Calculated properties

Mo2C [P-31m], ion: Cu, by: interstitial, directions: 1; r2SCAN (on a learned potential's structures, which DFT didn't relax again where its forces were small, with any size correction from that potential's own relaxations); copper interstitial migration energy along the most favorable pathway 1.49 eV